Computed values

Formula, Symmetry, Method, Mean atomic volume [Å3/atom]
InAsSe, Pnma, r2SCAN+rVV10, 27